| crystal | symmetry | functional | remark | ΔE relative to P213 [meV/atom] |
|---|---|---|---|---|
| nickel germanide | P63/mmc | hybrid DFT (HSE06) | doubtful: it includes the strain energy of another functional's geometry | -92.85 |